Calculated properties

Crystal, Space group, Method, Fermi-level density of states [per eV per atom]
BaMg11Zn, "C2/m, no. 12", r2SCAN, 0.37
SrPtIn4, "Cmcm, no. 63", r2SCAN, 0.32
ScRhZn11, C2/m, r2SCAN, 0.34
LaCoRu, Imma, r2SCAN, 0.62